First-principles data

MACE-MPA-0 (machine-learned potential) predicts that chrome carbide (space group No. 63) has a cell volume of 173.6 Å³ and a number of formula units Z of 4. r2SCAN+D3(BJ) gives 2H-tantalum disulfide a cell volume (Z = 2) of 115.5 Å³. r2SCAN predicts that WNiPd (space group No. 63) has a cell volume of 161.5 Å³ and a number of formula units Z of 4. r2SCAN gives radium azide (space group No. 11) a cell volume (14 atoms) of 243.3 Å³ and a volume per atom of 17.38 Å³.